Formula & Symmetry & Functional & Result \\
\hline
ZrMoIr2Si2 & Pmn21 & DFT (PBEsol) & conventional cell volume 177.4 Å³; number of atoms in the cell 12; volume per atom 14.78 Å³ \\
Pb2Zn2S3Te & Amm2 & PET-MAD-S 1.6 (machine-learned potential) & unit cell volume 443.6 Å³; number of formula units Z 2 \\
Ru6CoAl & #200 & MACE-MPA-0 (machine-learned potential) & conventional cell volume (Z = 1) 110.3 Å³ \\
CoNiF4 & #65 & PET-OMat-S (machine-learned potential) & unit-cell volume (12 atoms) 141.7 Å³ \\
Rb2N3I & #127 & TPSSh & unit cell volume (12 atoms) 336.1 Å³ \\
hexagonal sodium phosphide & - & r2SCAN meta-GGA & unit cell volume (Z = 2) 183.5 Å³ \\
C15H9BF2O3 & #2 & r2SCAN+rVV10 & unit cell volume 583.2 Å³; number of atoms in the cell 60; volume per atom 9.720 Å³ \\
ordered GaSe0.75S0.25 & #160 & r2SCAN+rVV10 & cell volume (hexagonal axes, 24 atoms) 572.2 Å³ \\